| formula | symmetry | theory | result |
|---|---|---|---|
| monoclinic AuCl2HK4 | No. 10 | MACE-MPA-0 (machine-learned potential) | unit cell volume (8 atoms) 255.0 Å³; volume per atom 31.88 Å³ |
| Ca2SeTe | R-3m | MACE-MPA-0 (machine-learned potential) | volume of the conventional unit cell (hexagonal axes) 355.1 Å³; number of formula units Z 3 |
| cubic AlCuFeRu | No. 216 | DFT (LDA) | unit cell volume (16 atoms) 192.6 Å³; volume per atom 12.04 Å³ |
| tetragonal Al6Ni2PtRh3 | No. 99 | DFT-r2SCAN | unit cell volume 155.3 Å³; number of atoms in the cell 12; volume per atom 12.94 Å³ |